MgCr2O2(PO4)2 in P-1 by r2SCAN+U => unit-cell volume 162.0 Å³, number of formula units Z 1, volume per atom 10.80 Å³
monoclinic Ni8GeSi7 in No. 6 by GFN1-xTB (tight binding) (remark: doubtful: it relaxed to a cell whose proportions differ from the given one's by over 8%) => unit-cell volume 221.2 Å³, number of formula units Z 1
cubic LiScPtAl in No. 216 by DFT (r2SCAN) => conventional cell volume 252.2 Å³, number of formula units Z 4
CaInLiS3 in C2/m by DFT-PBEsol => cell volume 470.8 Å³, number of formula units Z 4, volume per atom 19.62 Å³
orthorhombic LaNi2Al3 in No. 63 by DFT (r2SCAN) => unit-cell volume (Z = 4) 404.2 Å³
orthorhombic KScPb2O6 in No. 38 by SevenNet-l3i5 (machine-learned potential) => volume of the conventional unit cell 318.5 Å³, number of atoms in the cell 20, volume per atom 15.93 Å³
monoclinic Sb3GaSe2S2Te2 in No. 8 by PET-OMAD-S+D3(BJ) (machine-learned potential) => cell volume V 499.7 Å³, number of formula units Z 2
orthorhombic ZnPdO2 in No. 53 by MACE-MPA-0 (machine-learned potential) => unit cell volume (Z = 2) 100.4 Å³, volume per atom 12.55 Å³
tetragonal Ca2Cu5N3 in No. 123 by DFT (r2SCAN) => cell volume 149.5 Å³, number of formula units Z 1
orthorhombic Hf3Ir3Co3AlIn2 in No. 44 by HISS => unit-cell volume (24 atoms) 381.9 Å³
cubic LiBiTe2 in No. 227 by r2SCAN+rVV10 => volume of the unit cell 1874 Å³, number of atoms in the cell 64, volume per atom 29.28 Å³
hexagonal CsCdSb in No. 194 by HSEsol => unit cell volume 235.3 Å³, number of formula units Z 2, volume per atom 39.21 Å³
tetragonal LiY4MgCo4 in No. 127 by DFT (r2SCAN) => volume of the conventional unit cell 416.0 Å³, number of formula units Z 2
hexagonal BaCaOS in No. 186 by r2SCAN+D3(BJ)-ATM => unit cell volume (Z = 2) 205.2 Å³
hexagonal YIr in No. 194 by DFT-PBEsol => conventional cell volume (4 atoms) 89.12 Å³
monoclinic Ga5AlPN5 in No. 8 by DFT-PBE => volume of the unit cell (Z = 2) 312.0 Å³, volume per atom 13.00 Å³
monoclinic Al7BN8 in No. 8 by hybrid DFT (HSE06) => cell volume 312.3 Å³, number of atoms in the cell 32, volume per atom 9.760 Å³
trigonal KSc2AsS2 in No. 164 by r2SCAN+rVV10 => cell volume V (6 atoms) 131.9 Å³, volume per atom 21.98 Å³
orthorhombic SnSi7 in No. 25 by LAK => unit cell volume 176.9 Å³, number of formula units Z 1
monoclinic Rb2CaNpTe4 in No. 10 by r2SCAN+rVV10 => conventional cell volume (8 atoms) 303.4 Å³
monoclinic Ba2MnRhO6 in No. 12 by r2SCAN+U => unit cell volume 285.2 Å³, number of formula units Z 2
BaGa2Si4 in Fddd by DFT (r2SCAN) => unit-cell volume 1248 Å³, number of formula units Z 8
HfZrN2 in P63/mmc by PET-OMat-S (machine-learned potential) => cell volume 95.72 Å³, number of formula units Z 2
hexagonal Ta2W3N5 in No. 187 by rSCAN => volume of the conventional unit cell (Z = 1) 103.8 Å³